[r²SCAN+rVV10] triclinic C16H20N2OS in P-1, no. 2: m_e* at 13° from a = 3.6 m0, electron effective mass at 13° from the normal to the ac plane = 16 m0
[r²SCAN + spin-orbit coupling] C8H8ClNO2 in P21: spin splitting ΔE_VB = 0.00 meV, conduction-electron spin splitting = 0.00 meV